DFT results

r2SCAN gives the Co_Ni + Ni_Co antisite pair in thiospinel CoNi<sub>2</sub>S<sub>4</sub> (Fd-3m, No. 227) (charge: 0) a formation energy of a close antisite pair of -0.06 eV.

r2SCAN gives the Be_Sn + Sn_Be antisite pair in ordered BeSnAs<sub>1.5</sub>P<sub>0.5</sub> (C2, No. 5) (charge: 0) a formation energy of a close antisite pair of 0.97 eV.